Calculated properties

Crystal	Symmetry	Functional	Electron density-of-states effective mass [m_0]	Conduction-band effective DOS at 300 K [cm^-3]	Energy distance from the lowest conduction band to the next [eV]	Hole effective mass mh* [m_0]	Effective hole mass for density of states calculations [m_0]	Effective density of states at the valence band edge at 300 K [cm^-3]
monoclinic Tl3YCl6	No. 5	r²SCAN+rVV10	1.0	2.7e+19	0.53	2.7	7.0	4.7e+20
Bi2SnO5	Pnma	DFT-r2SCAN	1.7	5.5e+19	0.00	3.1	5.3	3e+20